Compound & Symmetry & Functional & Result \\
\hline
La2Cu3Ga5 & P-4m2 & r2SCAN & field gradient Vzz (La) -4.27 ×10²¹ V/m²; field gradient's asymmetry (La) 0.94; quadrupole coupling size (La) 21.3 MHz; highest NQR line (La) 4.12 MHz \\
cubic HfTi$_3$CN$_3$ & Pm$\bar{3}$m & r2SCAN & field gradient Vzz (N) -1.41 ×10²¹ V/m²; field gradient's asymmetry (N) 0.00; quadrupole coupling size (N) 0.695 MHz; highest NQR line (N) 0.521 MHz \\
trigonal Eu$_2$H$_3$Cl & P$\bar{3}$m1 & r2SCAN & field gradient Vzz (Eu) 10.2 ×10²¹ V/m²; field gradient's asymmetry (Eu) 0.00; quadrupole coupling size (Eu) 222 MHz; highest NQR line (Eu) 66.6 MHz; field gradient Vzz (Cl) 0.186 ×10²¹ V/m²; field gradient's asymmetry (Cl) 0.00 \\
rhombohedral V$_3$Mn & R$\bar{3}$m & r2SCAN & field gradient Vzz (Mn) -0.45 ×10²¹ V/m²; field gradient's asymmetry (Mn) 0.00; quadrupole coupling size (Mn) 3.58 MHz; highest NQR line (Mn) 1.07 MHz \\
monoclinic Sr(XeF$_2$)$_3$(PF$_6$)$_2$ & C2/m & r²SCAN+rVV10 & field gradient Vzz (Sr) 2.42 ×10²¹ V/m²; field gradient's asymmetry (Sr) 0.26; quadrupole coupling size (Sr) 17.8 MHz; highest NQR line (Sr) 2.95 MHz \\
SrGeP & P4/nmm & r²SCAN+rVV10 & field gradient Vzz (Sr) 5.83 ×10²¹ V/m²; field gradient's asymmetry (Sr) 0.00; quadrupole coupling size (Sr) 43.0 MHz; highest NQR line (Sr) 7.17 MHz; field gradient Vzz (Ge) -19.0 ×10²¹ V/m²; field gradient's asymmetry (Ge) 0.00 \\
orthorhombic WNiSi & Pnma & r2SCAN & field gradient Vzz (W) 11.1 ×10²¹ V/m²; field gradient's asymmetry (W) 0.08; field gradient Vzz (Ni) 0.97 ×10²¹ V/m²; field gradient's asymmetry (Ni) 0.77; quadrupole coupling size (Ni) 3.81 MHz; highest NQR line (Ni) 2.08 MHz \\
K2ZrF6 & C2/c & r2SCAN & field gradient Vzz (K) -1.25 ×10²¹ V/m²; field gradient's asymmetry (K) 0.20; quadrupole coupling size (K) 1.82 MHz; highest NQR line (K) 0.919 MHz; field gradient Vzz (Zr) 10.6 ×10²¹ V/m²; field gradient's asymmetry (Zr) 0.86 \\
orthorhombic Y$_2$Pt$_3$Si$_5$ & Ibam & r2SCAN & field gradient Vzz (Y) -4.73 ×10²¹ V/m²; field gradient's asymmetry (Y) 0.33 \\
monoclinic C$_{16}$H$_{12}$Cl$_4$N$_2$O$_2$ & C2/c & r²SCAN+rVV10 & field gradient Vzz (O) -14.0 ×10²¹ V/m²; field gradient's asymmetry (O) 0.56; quadrupole coupling size (O) 8.65 MHz; highest NQR line (O) 2.46 MHz; field gradient Vzz (N) 3.35 ×10²¹ V/m²; field gradient's asymmetry (N) 0.96 \\
MoIr3 & Pmmn & r2SCAN & field gradient Vzz (Mo) 1.92 ×10²¹ V/m²; quadrupole coupling size (Mo) 1.02 MHz; highest NQR line (Mo) 0.306 MHz \\
rhombohedral RaHf(BO$_3$)$_2$ & R$\bar{3}$c & r2SCAN & field gradient Vzz (B) 2.71 ×10²¹ V/m²; field gradient's asymmetry (B) 0.00; quadrupole coupling size (B) 2.66 MHz; highest NQR line (B) 1.33 MHz; field gradient Vzz (O) -5.70 ×10²¹ V/m²; field gradient's asymmetry (O) 0.92 \\
RbAgAc2F8 & Pmmm & r2SCAN & field gradient Vzz (Ac) 13.5 ×10²¹ V/m²; field gradient's asymmetry (Ac) 0.12 \\
tetragonal PmSmO$_2$Cl$_2$ & P4mm & r2SCAN & field gradient Vzz (O) -0.191 ×10²¹ V/m²; field gradient's asymmetry (O) 0.70; quadrupole coupling size (O) 0.118 MHz; highest NQR line (O) 0.033 MHz \\
AgMgF3 & R-3c & r2SCAN & field gradient Vzz (Ag) 3.58 ×10²¹ V/m²; field gradient's asymmetry (Ag) 0.00; field gradient Vzz (Mg) 0.128 ×10²¹ V/m²; field gradient's asymmetry (Mg) 0.00; quadrupole coupling size (Mg) 0.616 MHz; highest NQR line (Mg) 0.185 MHz \\
tetragonal Ti$_{12}$Zn$_3$Ga & P4/mmm & r2SCAN & field gradient Vzz (Ga) -0.54 ×10²¹ V/m²; field gradient's asymmetry (Ga) 0.00; quadrupole coupling size (Ga) 2.25 MHz; highest NQR line (Ga) 1.12 MHz \\
Ruddlesden–Popper Sr$_2$LaMn$_2$O$_7$ & - & r²SCAN+U & field gradient Vzz (Sr) -3.14 ×10²¹ V/m²; field gradient's asymmetry (Sr) 0.00; quadrupole coupling size (Sr) 23.2 MHz; highest NQR line (Sr) 3.86 MHz; field gradient Vzz (La) 0.07 ×10²¹ V/m²; field gradient's asymmetry (La) 0.00 \\
RbLi3Cd4F12 & Im-3 & r2SCAN & field gradient Vzz (Rb) 0.00 ×10²¹ V/m²; field gradient Vzz (Li) 0.34 ×10²¹ V/m²; field gradient's asymmetry (Li) 0.07; quadrupole coupling size (Li) 0.328 MHz; highest NQR line (Li) 0.164 MHz; field gradient Vzz (Cd) 2.81 ×10²¹ V/m² \\
NbRhZn & P63/mmc & r2SCAN & field gradient Vzz (Zn) 2.19 ×10²¹ V/m²; field gradient's asymmetry (Zn) 0.00; quadrupole coupling size (Zn) 6.46 MHz; highest NQR line (Zn) 1.94 MHz \\
cubic Cs$_2$ZnRu(CN)$_6$ & Fm$\bar{3}$m & r2SCAN & field gradient Vzz (Cs) 0.00 ×10²¹ V/m²; field gradient Vzz (Zn) 0.00 ×10²¹ V/m²; field gradient Vzz (Ru) 0.00 ×10²¹ V/m²; field gradient Vzz (C) -6.07 ×10²¹ V/m²; field gradient's asymmetry (C) 0.00; field gradient Vzz (N) -5.85 ×10²¹ V/m² \\
monoclinic CaLaRhGe$_2$ & C2/m & r2SCAN & field gradient Vzz (Ca) -0.79 ×10²¹ V/m²; field gradient's asymmetry (Ca) 0.46; quadrupole coupling size (Ca) 0.780 MHz; highest NQR line (Ca) 0.163 MHz; field gradient Vzz (La) -6.94 ×10²¹ V/m²; field gradient's asymmetry (La) 0.62 \\
monoclinic Sc$_8$Pd$_2$Pt & C2/m & r2SCAN & field gradient Vzz (Pd) -8.96 ×10²¹ V/m²; field gradient's asymmetry (Pd) 0.17; quadrupole coupling size (Pd) 143 MHz; highest NQR line (Pd) 42.7 MHz \\
tetragonal AuAlSe$_2$ & P4$_2$/m & r²SCAN+rVV10 & field gradient Vzz (Al) -0.87 ×10²¹ V/m²; field gradient's asymmetry (Al) 0.00; quadrupole coupling size (Al) 3.08 MHz; highest NQR line (Al) 0.923 MHz; field gradient Vzz (Se) 7.27 ×10²¹ V/m²; field gradient's asymmetry (Se) 0.81 \\
tetragonal Ba$_2$Zn$_4$GaSi$_3$ & P$\bar{4}$m2 & r2SCAN & field gradient Vzz (Ba) 4.77 ×10²¹ V/m²; field gradient's asymmetry (Ba) 0.42; quadrupole coupling size (Ba) 27.2 MHz; highest NQR line (Ba) 14.0 MHz; field gradient Vzz (Ga) -10.4 ×10²¹ V/m²; field gradient's asymmetry (Ga) 0.00 \\
orthorhombic BaSrH$_2$Se & Cmcm & r2SCAN & field gradient Vzz (Ba) 9.37 ×10²¹ V/m²; field gradient's asymmetry (Ba) 0.23; quadrupole coupling size (Ba) 53.5 MHz; highest NQR line (Ba) 27.0 MHz; field gradient Vzz (Sr) -2.41 ×10²¹ V/m²; field gradient's asymmetry (Sr) 0.33 \\
trigonal Cs$_2$Ge$_4$O$_7$ & P$\bar{3}$m1 & r2SCAN & field gradient Vzz (Cs) 3.26 ×10²¹ V/m²; field gradient's asymmetry (Cs) 0.00; quadrupole coupling size (Cs) 0.270 MHz; highest NQR line (Cs) 0.058 MHz \\
tetragonal BaSr$_2$CaPt & P4/mmm & r2SCAN & field gradient Vzz (Ba) -7.37 ×10²¹ V/m²; field gradient's asymmetry (Ba) 0.00; quadrupole coupling size (Ba) 42.0 MHz; highest NQR line (Ba) 21.0 MHz; field gradient Vzz (Sr) -7.53 ×10²¹ V/m²; field gradient's asymmetry (Sr) 0.04 \\
hexagonal Zr$_3$NiRh$_2$Zn$_3$ & P$\bar{6}$2m & r2SCAN & field gradient Vzz (Zr) 3.00 ×10²¹ V/m²; field gradient's asymmetry (Zr) 0.38; quadrupole coupling size (Zr) 12.8 MHz; highest NQR line (Zr) 3.73 MHz; field gradient Vzz (Ni) 0.78 ×10²¹ V/m²; field gradient's asymmetry (Ni) 0.00 \\
orthorhombic Sr$_3$Pd$_2$Au$_9$ & Immm & r2SCAN & field gradient Vzz (Pd) -2.79 ×10²¹ V/m²; quadrupole coupling size (Pd) 44.5 MHz; highest NQR line (Pd) 13.3 MHz \\
orthorhombic SrCu$_2$GaAl$_2$ & Cmcm & r2SCAN & field gradient Vzz (Al) 2.37 ×10²¹ V/m²; field gradient's asymmetry (Al) 0.68; quadrupole coupling size (Al) 8.40 MHz; highest NQR line (Al) 2.34 MHz \\
monoclinic Y$_6$Ge$_2$AsSe$_3$ & C2/m & r²SCAN+rVV10 & field gradient Vzz (Ge) 0.80 ×10²¹ V/m²; field gradient's asymmetry (Ge) 0.22; quadrupole coupling size (Ge) 3.79 MHz; highest NQR line (Ge) 0.628 MHz; field gradient Vzz (As) 1.63 ×10²¹ V/m²; field gradient's asymmetry (As) 0.56 \\
orthorhombic YMnC$_2$ & Amm2 & r2SCAN & field gradient Vzz (Y) -0.17 ×10²¹ V/m²; field gradient's asymmetry (Y) 0.32; field gradient Vzz (Mn) 9.74 ×10²¹ V/m²; field gradient's asymmetry (Mn) 0.60; quadrupole coupling size (Mn) 77.7 MHz; highest NQR line (Mn) 22.0 MHz \\